Computed values

According to r²SCAN, Sr5In4Ga (No. 123) has a plasma frequency of 5.35 eV, a rms Fermi velocity of 8.49 ×10⁵ m/s, a resistivity times mean free path of 15.0 ×10⁻¹⁶ Ω m², a lowest plasma frequency of 5.21 eV, a highest plasma frequency of 5.42 eV and a resistivity times mean free path along best axis of 14.2 ×10⁻¹⁶ Ω m².

At the vdW-DF2 level, InGaAl2BP5 (No. 8) shows a hole mass (harmonic mean over directions) of 0.431 m_e.

According to r²SCAN, Sr2LaPt4Sn3 (P-4m2) has an interband ε2 (3 eV) of 7.4 and an interband ε2 (5 eV) of 7.2.

According to r²SCAN, YAu2Ge2 (I4/mmm) has a states at the Fermi level per eV per atom of its element (Y 4d) of 0.41, a states at the Fermi level per eV per atom of its element (Au 5d) of 0.075, a states at the Fermi level per eV per atom of its element (Ge 4s) of 0.034 and a states at the Fermi level per eV per atom of its element (Ge 4p) of 0.22.

According to r²SCAN, TlInSiF6 (No. 156) has a mean electron effective mass of 0.84 electron masses.

At the HSE06 level, an O monovacancy (V_O) in barium tetragermanate-type BaSi4O9 (No. 150) (site 6g at 0.11 0.79 0.33) shows a transition level above valence band (+2/0) of 3.58 eV, a transition level below conduction band (+2/0) of 2.88 eV, a transition level above valence band (0/-1) of 6.01 eV, a transition level below conduction band (0/-1) of 0.45 eV, a transition level above valence band (-1/-2) of 6.22 eV and a transition level below conduction band (-1/-2) of 0.23 eV.

At the PBEsol level, Hf2TaGe6 (No. 21) shows a density of states within about 0.2 eV of the Fermi level of 0.278 states/eV per atom, a shear modulus (Hill average) of 102.1 GPa, a Young's modulus (Hill average) of 246.6 GPa, a Poisson's ratio (Hill average) of 0.208, a longitudinal speed of sound in a polycrystal of 5.071 km/s and a transverse speed of sound in a polycrystal of 3.080 km/s.

According to r2SCAN+U+rVV10, NaFe2I2Br6 (No. 2) has a distance to the next valence band of its spin of 0.34 eV.

At the HSE06 level, Ca3GeS4 (No. 25) shows a volume of 22.7 Å³ per atom.

According to HSE06, Ta5Bi (No. 65) (remark: doubtful: it includes the strain energy of another functional's geometry) has a formation energy of 0.07 eV per atom.

At the HSE06 level, CaPbTi2O6 (No. 31) shows a computed least direct gap of 3.06 eV.

At the r²SCAN level, YRh4In (No. 216) shows a shear modulus of 60.7 GPa, a Young's modulus of 163 GPa, a Poisson ratio of 0.34, a density of 10 g/cm³, a hydrostatic bulk modulus of 175 GPa and a universal anisotropy index of 0.35.

According to r2SCAN+rVV10, CuRuBr6 (No. 12) has a net magnetic moment of 0.00 μB per atom.

At the r²SCAN level, Ni5Pt7 (P4/mmm) shows a largest atomic moment of 1.01 μB, a magnetisation of 0.52 T, a size of the spin polarisation at Fermi level of 51 % and a lead of parallel spins over the best other order of 20 meV per magnetic atom.

At the HSE06 + spin-orbit coupling level, Cd2Si2AsP3 (No. 5) shows a undoped Seebeck coefficient with scattering by density of states (900 K) of -783 μV/K.

According to HSE06, Sc2PdPtBiSb (No. 24) has a formation energy of -1.19 eV per atom.

According to HSE06, the (001) surface of CrAl8 (I4/mmm) (5.9 Å film) has a computed band gap of 0.00 eV.

At the r2SCAN+rVV10 level, amorphous Hf–Ba–O–N (26.8 at.% Hf, 14.4 at.% Ba, 40.6 at.% O and 18.2 at.% N) (remark: a learned potential made the glass; this method failed its lab check; its conductivities tend to be low) shows a Allen-Feldman thermal conductivity (600 K) of 0.642 W/(m K).

At the r2SCAN with HSE06's shift level, amorphous SnGeTe (atomic ratio Sn:Ge:Te = 8:28:64) (remark: a learned potential made the glass; this method failed a lab check: Tauc gap, between like materials) shows a computed Tauc gap of 0.321 eV.

According to r2SCAN+rVV10, Pm-3m CsCl(110) covered by P6222 NbGe2(10-10) (remark: this method failed a lab check: work of separation) has a work of separation of 0.67 J/m².

At the r²SCAN level, YSc2S3 (No. 71) shows a mean Bader charge (Y) of 1.73 e, a mean Bader charge (Sc) of 1.62 e and a mean Bader charge (S) of -1.66 e.

According to r²SCAN, SmNiSb2 (P4/nmm) has an electrons per atom (filled shells, Sb 5p) of 3.5 and a band centre from the Fermi level (filled shells, Sb 5p) of -3.24 eV.

According to r²SCAN, orthorhombic BaZn2As2 (at 300 K) has a lattice thermal conductivity within one 100 nm grain (a) of 1.2 W/(m K), a lattice thermal conductivity within one 100 nm grain (b) of 2.2 W/(m K) and a lattice thermal conductivity within one 100 nm grain (c) of 1.3 W/(m K).

According to HSE06, NiGa2O4 (Imma) has an electronic permittivity of 3.90, a refractive index of 1.97, a birefringence of 0.016, a reflectance below the gap of 0.107 and an electronic polarisability of 8.28 Å³ per formula unit.

According to evGW0@r2SCAN, Sr4SnTe5 (No. 139) has a computed smallest direct gap of 1.361 eV.

At the r2SCAN+SOC level, W incorporated on the Hf sublattice (W_Hf) in HfRuGa5 (No. 123) (1 in 4) shows a density of states within about 0.4 eV of the Fermi level of 0.354 states/eV per atom.

According to LDA, Na5H4F (No. 166) has a hole mass (harmonic mean over directions) of 2.034 m_e.

According to PBEsol+D3(BJ), NpSi3 (P4/mmm) (+2.4% biaxial strain in the (001) plane, other dimensions held) has a net magnetic moment of 0.00 μB per atom.

At the r²SCAN level, RbMgSn (C2/m) shows an electrons per atom (filled shells, Rb 4p) of 6.0, a band centre from the valence band top (filled shells, Rb 4p) of -12.83 eV, an electrons per atom (filled shells, Sn 5s) of 1.7, a band centre from the valence band top (filled shells, Sn 5s) of -6.91 eV, an electrons per atom (filled shells, Sn 5p) of 3.9 and a band centre from the valence band top (filled shells, Sn 5p) of -1.53 eV.

According to PBEsol, Y2S2Te (No. 71) has an elastic Debye temperature of 253.7 K.

At the r2SCAN+rVV10 level, Cs5AgBi2 (No. 166) shows a computed least direct gap with spin-orbit coupling of 1.05 eV.

According to PET-OMAD-S (machine-learned potential), BaMg2PtSi (I4mm) has a volume of 22.9 Å³ per atom.